{"compound": "MgIr₆Al₅", "space_group": "Immm, no. 71", "method": "r2SCAN", "absorption cross section per unit volume of a small sphere in water from 400 to 700 nm [μm²/μm³]": 16, "absorption cross section per unit volume of a small sphere in water from 700 to 1350 nm [μm²/μm³]": 7.4}
{"compound": "YIrSn₂", "space_group": "Cmcm, no. 63", "method": "r2SCAN", "absorption cross section per unit volume of a small sphere in water from 400 to 700 nm [μm²/μm³]": 14, "absorption cross section per unit volume of a small sphere in water from 700 to 1350 nm [μm²/μm³]": 4.7}
{"compound": "La₇In", "space_group": "Fm3̄m, no. 225", "method": "r2SCAN", "absorption cross section per unit volume of a small sphere in water from 400 to 700 nm [μm²/μm³]": 14, "absorption cross section per unit volume of a small sphere in water from 700 to 1350 nm [μm²/μm³]": 3.0}
{"compound": "Sc₈RhPt₂", "space_group": "C2/m, no. 12", "method": "r2SCAN", "absorption cross section per unit volume of a small sphere in water from 400 to 700 nm [μm²/μm³]": 18, "absorption cross section per unit volume of a small sphere in water from 700 to 1350 nm [μm²/μm³]": 5.6}
{"compound": "Ru₆Ga₅Sb", "space_group": "Immm, no. 71", "method": "r2SCAN", "absorption cross section per unit volume of a small sphere in water from 400 to 700 nm [μm²/μm³]": 14, "absorption cross section per unit volume of a small sphere in water from 700 to 1350 nm [μm²/μm³]": 13}
{"compound": "CoPtGe4", "space_group": "R-3m", "method": "r2SCAN", "absorption cross section per unit volume of a small sphere in water from 400 to 700 nm [μm²/μm³]": 13, "absorption cross section per unit volume of a small sphere in water from 700 to 1350 nm [μm²/μm³]": 5.5}
{"compound": "V6Mo5Al", "space_group": "Immm", "method": "r2SCAN", "absorption cross section per unit volume of a small sphere in water from 400 to 700 nm [μm²/μm³]": 10, "absorption cross section per unit volume of a small sphere in water from 700 to 1350 nm [μm²/μm³]": 3.0}
{"compound": "SrCaMg₂Sn₂", "space_group": "P3̄m1, no. 164", "method": "r2SCAN", "absorption cross section per unit volume of a small sphere in water from 400 to 700 nm [μm²/μm³]": 13, "absorption cross section per unit volume of a small sphere in water from 700 to 1350 nm [μm²/μm³]": 1.8}
{"compound": "MgInSn₄", "space_group": "P2₁/c, no. 14", "method": "r2SCAN", "absorption cross section per unit volume of a small sphere in water from 400 to 700 nm [μm²/μm³]": 5.8, "absorption cross section per unit volume of a small sphere in water from 700 to 1350 nm [μm²/μm³]": 1.5}
{"compound": "Ca₂AgZn₃", "space_group": "Cm, no. 8", "method": "r2SCAN", "absorption cross section per unit volume of a small sphere in water from 400 to 700 nm [μm²/μm³]": 22, "absorption cross section per unit volume of a small sphere in water from 700 to 1350 nm [μm²/μm³]": 4.5}
{"compound": "ScAu₃Al₂", "space_group": "P6₃/mmc, no. 194", "method": "r2SCAN", "absorption cross section per unit volume of a small sphere in water from 400 to 700 nm [μm²/μm³]": 16, "absorption cross section per unit volume of a small sphere in water from 700 to 1350 nm [μm²/μm³]": 4.6}
{"compound": "Sr2PdZn3", "space_group": "Fmmm", "method": "r2SCAN", "absorption cross section per unit volume of a small sphere in water from 400 to 700 nm [μm²/μm³]": 30, "absorption cross section per unit volume of a small sphere in water from 700 to 1350 nm [μm²/μm³]": 8.1}